{"formula": "Fm-3m Ni(111) on C2/m In2Si2O7(010)", "xc": "r²SCAN+rVV10 with HSE06 band edges", "remark": "this method failed a lab check: a barrier's change between two metals on one substrate", "electron Schottky barrier [eV]": 1.42, "hole Schottky barrier [eV]": 3.36}
{"formula": "Re(0001) on HfO2(111) (baddeleyite structure)", "xc": "r²SCAN+rVV10 with HSE06 band edges", "electron Schottky barrier [eV]": 1.98}
{"formula": "RuAl(110) on MgAl2O4(001) (spinel structure)", "xc": "r²SCAN+rVV10 with HSE06 band edges", "electron Schottky barrier [eV]": 3.11}
{"formula": "monolayer Sb2Te3 on Au(111)", "xc": "r²SCAN+rVV10 with HSE06 band edges", "remark": "this method failed a lab check: a barrier's change between two contacts, against spectra", "electron Schottky barrier [eV]": -0.0851, "hole Schottky barrier [eV]": 0.819}
{"formula": "cubic TiN(100) contact on cubic NaF(100), coincidence cell 2", "xc": "r²SCAN+rVV10 with HSE06 band edges", "remark": "this method failed a lab check: a barrier's change between two metals on one substrate", "electron Schottky barrier [eV]": 2.47, "hole Schottky barrier [eV]": 6.37}
{"formula": "tetragonal RuO2(100) contact on tetragonal CuInTe2(110)", "xc": "r²SCAN+rVV10 with HSE06 band edges", "remark": "this method failed a lab check: a barrier's change between two metals on one substrate", "electron Schottky barrier [eV]": 0.64, "hole Schottky barrier [eV]": 0.20}
{"formula": "tetragonal W2B(001) contact on hexagonal MoSe2(0001)", "xc": "r²SCAN+rVV10 with HSE06 band edges", "remark": "this method failed a lab check: a barrier's change between two metals on one substrate", "electron Schottky barrier [eV]": 0.57, "hole Schottky barrier [eV]": 0.83}
{"formula": "interface between Al(111) and Al2O3(11−20) (corundum structure)", "xc": "r²SCAN+rVV10 with HSE06 band edges", "electron Schottky barrier [eV]": 2.72, "observed": "Al on Al2O3: Schottky barrier for electrons 1.5 eV (film, barrier 1 of asymmetric Al-Al2O3-Al tunnel junction, tunnel current temperature dependence)"}
{"formula": "interface between Ni(001) and Y2SiO5(001) (X2 oxyorthosilicate type)", "xc": "r²SCAN+rVV10 with HSE06 band edges", "electron Schottky barrier [eV]": 3.39}
{"formula": "AlGaAs2(110) contacted by Ni2Si", "xc": "r²SCAN with HSE06 band edges", "remark": "this method failed a lab check: a barrier's change between two contacts on one III–V crystal; this method failed a lab check: a barrier's change between two nitrides or other such compounds on Si or Ge", "electron Schottky barrier [eV]": 0.83, "hole Schottky barrier [eV]": 0.91}
{"formula": "Im-3m Ta(110) on R32 Ga7Te10(01-12)", "xc": "r²SCAN+rVV10 with HSE06 band edges", "remark": "this method failed a lab check: a barrier's change between two metals on one substrate", "electron Schottky barrier [eV]": 0.94, "hole Schottky barrier [eV]": 0.55}
{"formula": "tetragonal TiAl(101) contact on rhombohedral Zn2SiO4(21-31)", "xc": "r²SCAN+rVV10 with HSE06 band edges", "remark": "this method failed a lab check: a barrier's change between two metals on one substrate", "electron Schottky barrier [eV]": 0.880, "hole Schottky barrier [eV]": 3.97}